crystal, space group, theory, remark, result
tetragonal MgZn2S3, I-4m2, GGA-PBEsol, without LO-TO splitting, highest phonon wavenumber at q = 0 (without LO–TO splitting) 386 cm^-1
PbTa2O6, P4/m, "HSE06, of the electrons alone, at long wavelengths", -, n 2.187; refractive index anisotropy (Δn) 0.062